crystal & symmetry & functional & remark & result \\
\hline
BeMgGe2As4 & I-42m & PBEsol & - & conventional cell volume 350.8 Å³; number of atoms in the cell 16 \\
VPt4Ni3Si4 & Pm & SevenNet-0 (machine-learned potential) & - & volume of the unit cell (Z = 1) 158.6 Å³ \\
C15 NbCr2 & Fd-3m & HSE06 & - & volume of the unit cell (Z = 8) 324.2 Å³ \\
ordered MoS0.5Se1.5 & P3m1 & PBE+D3(BJ) & - & unit cell volume (6 atoms) 114.5 Å³; volume per atom 19.08 Å³ \\
pyrophanite (MnTiO3) & R-3 & revPBE+D3 & D3 may have made this false & unit cell volume (hexagonal axes) 327.6 Å³; number of atoms in the cell 30 \\
SrCa3Cd2O6 & C2 & HSE06 & - & unit-cell volume 336.7 Å³; number of formula units Z 2 \\
KHf3O2 & Immm & HSE06 & - & cell volume V 426.6 Å³; number of atoms in the cell 24; volume per atom 17.78 Å³ \\
gamma-titanium aluminide & P4/mmm & PBEsol & - & volume of the unit cell (2 atoms) 31.55 Å³ \\
BaIn2O4 & Fd-3m & r²SCAN+D3(BJ) & - & volume of the conventional unit cell 892.4 Å³; number of formula units Z 8 \\
In3Ga2B2As7 & R3m & PET-OMAD-S (machine-learned potential) & - & unit cell volume (hexagonal axes, 42 atoms) 936.8 Å³ \\
cubic strontium zirconate & - & TPSS & - & unit cell volume (5 atoms) 72.19 Å³ \\
Cu2InAlS4 & I-4 & r2SCAN & - & unit cell volume 315.8 Å³; number of formula units Z 2; volume per atom 19.74 Å³ \\
Lu2Pt2In & P4/mbm & optB88-vdW & - & conventional cell volume (10 atoms) 211.8 Å³; volume per atom 21.18 Å³ \\
delafossite copper indium oxide & - & r2SCAN & - & volume of the unit cell (hexagonal axes) 164.0 Å³; number of atoms in the cell 12 \\
Mg2AgInS4 & I-42m & MACE-MPA-0 (machine-learned potential) & - & unit cell volume 387.9 Å³; number of atoms in the cell 16 \\
SiSn & R3m & PET-MAD-S 1.6 (machine-learned potential) & - & unit cell volume (hexagonal axes) 812.8 Å³; number of formula units Z 15; volume per atom 27.09 Å³ \\